RbKH2 (R3m) / r2SCAN (remark: doubtful) / harmonic mean of the directional hole effective masses: 1.184 mₑ
Sr2Pt4AlSi3 (P-4m2), neutral platinum vacancy (V_Pt) (site 3 of 3), 30-atom host supercell / r2SCAN+SOC / N(E) within ~0.4 eV of E_F: 0.423 states/eV per atom